Calculated properties

r²SCAN+rVV10 run on KDyS2(10-11) [R-3m]/SnO2(100) [P42/mnm] finished: separation work = 0.766 J/m2, shortest nearest-neighbor distance across the interface = 2.30 Å, interface dipole = -2.06 eV
r²SCAN+rVV10 run on ZnSnAs2(100) [I-42d]/Ba2MgWO6(100) [Fm-3m] finished: separation work = 1.14 J/m2, shortest nearest-neighbor distance across the interface = 1.95 Å, interface dipole = 2.28 eV
r²SCAN+rVV10 run on ScPd3(100) [Pm-3m]/NaLuS2(10-14) [R-3m] (remark: this method failed a lab check: work of separation) finished: separation work = 1.51 J/m2
r²SCAN+rVV10 run on CaBr2(010) [Pnnm]/MgO(100) [Fm-3m] finished: separation work = 0.180 J/m2, shortest nearest-neighbor distance across the interface = 3.08 Å, interface dipole = -0.0430 eV
r²SCAN+rVV10 run on Na3OCl(110) [Pm-3m]/La2TiO5(001) [Pnma] finished: separation work = 1.36 J/m2, shortest nearest-neighbor distance across the interface = 1.82 Å, interface dipole = -1.23 eV
r²SCAN+rVV10 run on Ag2BaGeS4(001) [I-42m]/PbS(100) [Fm-3m] finished: separation work = 0.399 J/m2, shortest nearest-neighbor distance across the interface = 2.80 Å, interface dipole = 0.373 eV
r²SCAN+rVV10 run on Pnma SrH2(001) on Pnma CaH2(100), fit 2 finished: separation work = 0.832 J/m2, shortest nearest-neighbor distance across the interface = 2.34 Å, interface dipole = -1.43 eV
r²SCAN+rVV10 run on Cmcm HfGe2(001) on Fm-3m SrO(100), fit 2 (remark: this method failed a lab check: work of separation) finished: separation work = 1.28 J/m2
r²SCAN+rVV10 run on BaTe(100) [Fm-3m]/CuInSe2(110) [I-42d] finished: separation work = 0.436 J/m2, shortest nearest-neighbor distance across the interface = 2.65 Å, interface dipole = -1.13 eV
r²SCAN+rVV10 run on Pt2Si(101) [I4/mmm]/ZrO2(001) [P42/nmc] (remark: this method failed a lab check: work of separation) finished: separation work = 0.84 J/m2
r²SCAN+rVV10 run on ZrRu(110) [Pm-3m]/AlSb(110) [F-43m] (remark: this method failed a lab check: work of separation) finished: separation work = 2.27 J/m2
r²SCAN+rVV10 run on Au(111)/calcite-structured CaCO3(10−14) (remark: this method failed a lab check: a work of adhesion's change between two substrates) finished: ideal work of separation (W_sep) = 0.520 J/m2, interfacial work of adhesion (bounded above by 2γ of the metal) = 0.516 J/m2, wetting angle = 125 degrees
r²SCAN+rVV10 run on Fd-3m Si(110) on Fm-3m K2O(110), fit 3 finished: separation work = 1.85 J/m2, shortest nearest-neighbor distance across the interface = 1.66 Å, interface dipole = 4.71 eV
r²SCAN+rVV10 run on P-421m BaSe3(100) on Pnma GeS(100) finished: separation work = 0.339 J/m2, shortest nearest-neighbor distance across the interface = 2.94 Å, interface dipole = -0.226 eV
r²SCAN+rVV10 run on Fm-3m NaCl(100) on P4mm BaTiO3(100), fit 2 finished: separation work = 0.410 J/m2, shortest nearest-neighbor distance across the interface = 2.48 Å, interface dipole = -0.314 eV
r²SCAN+rVV10 run on Ti6O(0001) [P-31c]/Li3Sb(111) [Fm-3m] (remark: this method failed a lab check: work of separation) finished: separation work = 1.36 J/m2
r²SCAN+rVV10 run on ScSi(001) [Cmcm]/MgAl2Se4(0001) [R-3m] (remark: this method failed a lab check: work of separation) finished: separation work = 0.31 J/m2
r²SCAN+rVV10 run on MgO2H2(0001) [P-3m1]/CdS(0001)A [P63mc] finished: separation work = 0.401 J/m2, shortest nearest-neighbor distance across the interface = 2.32 Å, interface dipole = -1.33 eV
r²SCAN+rVV10 run on MoO2(10-1) [P21/c]/Cu2CdSnTe4(101) [I-42m] (remark: this method failed a lab check: work of separation) finished: separation work = 0.75 J/m2
r²SCAN+rVV10 run on Co(111) [Fm-3m]/CdSe(110) [F-43m], fit 2 (remark: this method failed a lab check: work of separation) finished: separation work = 1.50 J/m2
r²SCAN+rVV10 run on ScAl3N4(010) [Cm] [wurtzite (11-20)]/YOF(0001) [R-3m] finished: separation work = 0.88 J/m2, shortest nearest-neighbor distance across the interface = 1.77 Å, interface dipole = 0.92 eV
r²SCAN+rVV10 run on Ca3WO6(001) [P21/c]/ZnTe(110) [F-43m] finished: separation work = 0.656 J/m2, shortest nearest-neighbor distance across the interface = 1.93 Å, interface dipole = -1.43 eV
r²SCAN+rVV10 run on I-42d AgAlS2(101) on P-421m BaTe3(001) finished: separation work = 0.542 J/m2, shortest nearest-neighbor distance across the interface = 2.73 Å, interface dipole = 0.210 eV
r²SCAN+rVV10 run on R-3c LaAlO3(10-14) on Pnma YScO3(100) finished: separation work = 3.31 J/m2, shortest nearest-neighbor distance across the interface = 1.91 Å, interface dipole = 0.158 eV
r²SCAN+rVV10 run on SrCN2(11-20) [R-3m]/Sr2Si(100) [Pnma] finished: separation work = 0.811 J/m2, shortest nearest-neighbor distance across the interface = 2.56 Å, interface dipole = -0.317 eV
r²SCAN+rVV10 run on MoO2(100) [P42/mnm]/Mn2Au(110) [I4/mmm] finished: separation work = 1.45 J/m2, shortest nearest-neighbor distance across the interface = 1.86 Å, contact potential difference Φ(film) − Φ(substrate) = 1.51 eV
r²SCAN+rVV10 run on ScGe2(010) [Cmcm]/Cu(111) [Fm-3m], fit 4 finished: separation work = 3.01 J/m2, shortest nearest-neighbor distance across the interface = 2.36 Å, contact potential difference Φ(film) − Φ(substrate) = 0.164 eV
r²SCAN+rVV10 run on Pm-3m Ti3AlN(100) on P4mm BaTiO3(100) (remark: this method failed a lab check: work of separation) finished: separation work = 3.75 J/m2
r²SCAN+rVV10 run on Fm-3m Au(100) on I4/mmm Ba3In2O6(001) (remark: this method failed a lab check: work of separation) finished: separation work = 0.858 J/m2
r²SCAN+rVV10 run on Cd(0001) [P63/mmc]/Li2O(111) [Fm-3m] (remark: this method failed a lab check: work of separation) finished: separation work = 0.445 J/m2
r²SCAN+rVV10 run on Zr2InN(0001) [P63/mmc]/Ir(111) [Fm-3m], fit 3 finished: separation work = 6.16 J/m2, shortest nearest-neighbor distance across the interface = 2.56 Å, contact potential difference Φ(film) − Φ(substrate) = -1.09 eV
r²SCAN+rVV10 run on PdSe(110) [P42/mbc]/HgCdO2(11-1) [C2/m] finished: separation work = 0.33 J/m2, shortest nearest-neighbor distance across the interface = 1.84 Å, interface dipole = 0.56 eV